Simulation summary

According to r²SCAN, monoclinic Cd2OS (space group Cm) (T = 300 K) has an a-axis lattice thermal conductivity of a single 100 nm grain of 2.4 W/m-K, a κL ∥ b (within one 100 nm grain) of 3.8 W/m-K and a single-grain lattice thermal conductivity κl (c axis, 100 nm grain) of 2.6 W/m-K.

According to r2SCAN+rVV10, BiSeBr (space group Pnma) (at 300 K) has an a-axis lattice thermal conductivity of a single 100 nm grain of 0.37 W/m-K, a κL ∥ b (within one 100 nm grain) of 1.7 W/m-K and a single-grain lattice thermal conductivity κl (c axis, 100 nm grain) of 0.48 W/m-K.

At the r²SCAN level, Ac4O2S3F2 (space group P-3m1) (at 600 K) shows an a-axis lattice thermal conductivity of a single 100 nm grain of 2.1 W/m-K, a κL ∥ b (within one 100 nm grain) of 2.1 W/m-K and a single-grain lattice thermal conductivity κl (c axis, 100 nm grain) of 0.91 W/m-K.

At the r²SCAN level, tetragonal manganese gallium sulfide (MnGa2S4) (space group P-42m) (T = 600 K) shows an a-axis lattice thermal conductivity of a single 100 nm grain of 5.1 W/m-K, a κL ∥ b (within one 100 nm grain) of 5.1 W/m-K and a single-grain lattice thermal conductivity κl (c axis, 100 nm grain) of 2.3 W/m-K.